Simulation summary

| Formula | Symmetry | Case | Method | Result |
|---|---|---|---|---|
| B2 RbBr | - | positive charge carriers (holes) | r2SCAN + SOC | thermoelectric power at 600 K and a carrier density of 1e+18 cm⁻³ 844 uV/K; thermoelectric power at 600 K and a carrier density of 1e+19 cm⁻³ 646 uV/K; thermoelectric power at 600 K and a carrier density of 1e+20 cm⁻³ 448 uV/K; thermoelectric power at 600 K and a carrier density of 1e+21 cm⁻³ 254 uV/K |
| RuRh5Al6 | Immm | (001) surface, 12.6 Å film | HSE06 | work function Φ 4.70 eV |
| ZrNbNi6 | P-6m2, No. 187 | - | r²SCAN | bulk elastic modulus 210 GPa |
| YCr(PO4)2 | P-3m1, No. 164 | - | r2SCAN+U | DOS effective mass m_d* of the conduction band 11 m_0; effective density of states for electrons at T = 300 K 9e+20 per cm³; CB1–CB2 separation within the CBM spin channel 0.04 eV; valence-band hole effective mass 6.8 m_0; m_dh* 12 m_0; VB effective density of states at 300 K 9.9e+20 per cm³ |